Crystal; Symmetry; System; Method; Result
Co2Y2Mg3; P2/m, #10; -; PBEsol+DMFT; coefficient of the T-linear term in the electronic heat capacity 17.038 mJ/(mol K²)
ZnPt2Ti2; P4/mbm, #127; -; DFT (r2SCAN); "ΔE_hull 91 meV/atom; cohesive energy (E_coh) 5.22 eV atom⁻¹; density of states at the Fermi energy 0.41 per eV per atom; unrenormalised electronic heat capacity coefficient 4.90 mJ/(mol K²); density 11.31 g/cm³; formation energy with SOC -0.776 eV atom⁻¹"
In3Fe2; P-3m1, #164; (0001) plane strained biaxially by +2%, remaining dimensions unchanged; PBEsol+DMFT; coefficient of the T-linear term in the electronic heat capacity 152.20 mJ/(mol K²)
CdNi4Zr; F-43m, #216; -; DFT (r2SCAN); "ΔE_hull 0.0 meV/atom; cohesive energy (E_coh) 4.57 eV atom⁻¹; density of states at the Fermi energy 0.59 per eV per atom; unrenormalised electronic heat capacity coefficient 8.28 mJ/(mol K²); density 9.13 g/cm³"